| Formula | Space group | Theory | Result |
|---|---|---|---|
| CuScSnTe3 | No. 11 | r2SCAN + SOC | spin-splitting energy ΔE (VB) 0.00 meV; spin-splitting parameter α of the valence band 0.00 eV Å; SOC-induced conduction-band spin splitting 0.00 meV; conduction-band spin-splitting coefficient α 0.00 eV Å |
| γ-Li3VO4 | - | r2SCAN + SOC | spin-splitting energy ΔE (VB) 0.00 meV; spin-splitting parameter α of the valence band 0.00 eV Å; SOC-induced conduction-band spin splitting 0.00 meV; conduction-band spin-splitting coefficient α 0.00 eV Å |
| Tl2CaF8 | C2/m | r2SCAN + SOC | spin-splitting energy ΔE (VB) 0.00 meV; spin-splitting parameter α of the valence band 0.00 eV Å; SOC-induced conduction-band spin splitting 0.00 meV; conduction-band spin-splitting coefficient α 0.00 eV Å |
| CsLaCdSe3 | No. 63 | r2SCAN + SOC | spin-splitting energy ΔE (VB) 0.00 meV; spin-splitting parameter α of the valence band 0.00 eV Å; SOC-induced conduction-band spin splitting 0.00 meV; conduction-band spin-splitting coefficient α 0.00 eV Å |
| Cs3PtH5 | No. 127 | r2SCAN + SOC | spin-splitting energy ΔE (VB) 0.00 meV; spin-splitting parameter α of the valence band 0.00 eV Å; SOC-induced conduction-band spin splitting 0.00 meV; conduction-band spin-splitting coefficient α 0.00 eV Å |
| Li2CaSnS4 | No. 121 | r2SCAN + SOC | spin-splitting energy ΔE (VB) 0.00 meV; SOC-induced conduction-band spin splitting 0.00 meV |
| Zn3PI3 | No. 6 | r2SCAN + SOC | spin-splitting energy ΔE (VB) 12 meV; spin-splitting parameter α of the valence band 0.36 eV Å; SOC-induced conduction-band spin splitting 0.00 meV; conduction-band spin-splitting coefficient α 0.22 eV Å |
| Cs2Na12S7 | No. 147 | r2SCAN + SOC | spin-splitting energy ΔE (VB) 0.00 meV; spin-splitting parameter α of the valence band 0.00 eV Å; SOC-induced conduction-band spin splitting 0.00 meV; conduction-band spin-splitting coefficient α 0.00 eV Å |
| BaWN3 | No. 1 | r2SCAN + SOC | spin-splitting energy ΔE (VB) 8 meV; spin-splitting parameter α of the valence band 0.15 eV Å; SOC-induced conduction-band spin splitting 110 meV; conduction-band spin-splitting coefficient α 0.53 eV Å |
| CsYBeTe3 | Cmcm | r2SCAN + SOC | spin-splitting energy ΔE (VB) 0.00 meV; spin-splitting parameter α of the valence band 0.00 eV Å; SOC-induced conduction-band spin splitting 0.00 meV; conduction-band spin-splitting coefficient α 0.00 eV Å |
| AuAlS2 | No. 72 | r2SCAN + SOC | spin-splitting energy ΔE (VB) 0.00 meV; spin-splitting parameter α of the valence band 0.00 eV Å; SOC-induced conduction-band spin splitting 0.00 meV; conduction-band spin-splitting coefficient α 0.00 eV Å |
| C2H6N2O | No. 19 | r2SCAN + SOC | spin-splitting energy ΔE (VB) 0.00 meV; SOC-induced conduction-band spin splitting 0.00 meV |
| C8H16Br2S2Se | No. 15 | r2SCAN + SOC | spin-splitting energy ΔE (VB) 0.00 meV; spin-splitting parameter α of the valence band 0.00 eV Å; SOC-induced conduction-band spin splitting 0.00 meV; conduction-band spin-splitting coefficient α 0.00 eV Å |
| gamma-Si3N4 | - | r2SCAN + SOC | spin-splitting energy ΔE (VB) 0.00 meV; spin-splitting parameter α of the valence band 0.00 eV Å; split-off gap in the conduction band 0.010 eV; SOC-induced conduction-band spin splitting 0.00 meV; conduction-band spin-splitting coefficient α 0.00 eV Å |
| BaInP | No. 156 | r2SCAN + SOC | spin-splitting energy ΔE (VB) 0.00 meV; spin-splitting parameter α of the valence band 0.08 eV Å; SOC-induced conduction-band spin splitting 4 meV; conduction-band spin-splitting coefficient α 0.14 eV Å |
| SrYAgS3 | Pnma | r2SCAN + SOC | spin-splitting energy ΔE (VB) 0.00 meV; spin-splitting parameter α of the valence band 0.00 eV Å; SOC-induced conduction-band spin splitting 0.00 meV; conduction-band spin-splitting coefficient α 0.00 eV Å |
| Rb2MgSnCl6 | No. 225 | r2SCAN + SOC | spin-splitting energy ΔE (VB) 0.00 meV; spin-splitting parameter α of the valence band 0.00 eV Å; SOC-induced conduction-band spin splitting 0.00 meV; conduction-band spin-splitting coefficient α 0.00 eV Å |
| RbAgI2 | No. 63 | r2SCAN + SOC | spin-splitting energy ΔE (VB) 0.00 meV; spin-splitting parameter α of the valence band 0.00 eV Å; SOC-induced conduction-band spin splitting 0.00 meV; conduction-band spin-splitting coefficient α 0.00 eV Å |
| C2H6Br3InSe | No. 62 | r2SCAN + SOC | spin-splitting energy ΔE (VB) 0.00 meV; spin-splitting parameter α of the valence band 0.00 eV Å; SOC-induced conduction-band spin splitting 0.00 meV; conduction-band spin-splitting coefficient α 0.00 eV Å |
| AgNbO3 | No. 161 | r2SCAN + SOC | spin-splitting energy ΔE (VB) 51 meV; SOC-induced conduction-band spin splitting 0.00 meV; conduction-band spin-splitting coefficient α 0.08 eV Å |
| ScInTeO6 | No. 149 | r2SCAN + SOC | spin-splitting energy ΔE (VB) 1 meV; SOC-induced conduction-band spin splitting 0.00 meV |
| YVS4 | P-1 | r2SCAN + SOC | spin-splitting energy ΔE (VB) 0.00 meV; spin-splitting parameter α of the valence band 0.00 eV Å; SOC-induced conduction-band spin splitting 0.00 meV; conduction-band spin-splitting coefficient α 0.00 eV Å |
| Cu4GeP10 | No. 160 | r2SCAN + SOC | spin-splitting energy ΔE (VB) 0.00 meV; SOC-induced conduction-band spin splitting 0.00 meV; conduction-band spin-splitting coefficient α 0.06 eV Å |
| Na2LiBiMg2O6 | No. 12 | r2SCAN + SOC | spin-splitting energy ΔE (VB) 0.00 meV; spin-splitting parameter α of the valence band 0.00 eV Å; SOC-induced conduction-band spin splitting 0.00 meV; conduction-band spin-splitting coefficient α 0.00 eV Å |
| Cu6SnWSe8 | F-43m | r2SCAN + SOC | spin-splitting energy ΔE (VB) 0.00 meV; SOC-induced conduction-band spin splitting 0.00 meV |
| NaGa(SeO4)2 | C2/m | r2SCAN + SOC | spin-splitting energy ΔE (VB) 0.00 meV; spin-splitting parameter α of the valence band 0.00 eV Å; SOC-induced conduction-band spin splitting 0.00 meV; conduction-band spin-splitting coefficient α 0.00 eV Å |
| CdC2O2N2H6I2 | No. 2 | r2SCAN + SOC | spin-splitting energy ΔE (VB) 0.00 meV; spin-splitting parameter α of the valence band 0.00 eV Å; SOC-induced conduction-band spin splitting 0.00 meV; conduction-band spin-splitting coefficient α 0.00 eV Å |
| In2SnI2Br2 | No. 12 | r2SCAN + SOC | spin-splitting energy ΔE (VB) 0.00 meV; spin-splitting parameter α of the valence band 0.00 eV Å; SOC-induced conduction-band spin splitting 0.00 meV; conduction-band spin-splitting coefficient α 0.00 eV Å |
| CuSe2Cl | P21/c | r2SCAN + SOC | spin-splitting energy ΔE (VB) 0.00 meV; spin-splitting parameter α of the valence band 0.00 eV Å; SOC-induced conduction-band spin splitting 0.00 meV; conduction-band spin-splitting coefficient α 0.00 eV Å |
| PbYCuO3 | No. 63 | r2SCAN + SOC | spin-splitting energy ΔE (VB) 0.00 meV; spin-splitting parameter α of the valence band 0.00 eV Å; SOC-induced conduction-band spin splitting 0.00 meV; conduction-band spin-splitting coefficient α 0.00 eV Å |
| ordered In0.5Ga0.5Se0.5S0.5 | No. 156 | r2SCAN + SOC | spin-splitting energy ΔE (VB) 29 meV; spin-splitting parameter α of the valence band 0.27 eV Å; SOC-induced conduction-band spin splitting 0.00 meV; conduction-band spin-splitting coefficient α 0.22 eV Å |
| SrGaPaO5 | No. 15 | r2SCAN + SOC | spin-splitting energy ΔE (VB) 0.00 meV; spin-splitting parameter α of the valence band 0.00 eV Å; SOC-induced conduction-band spin splitting 0.00 meV; conduction-band spin-splitting coefficient α 0.00 eV Å |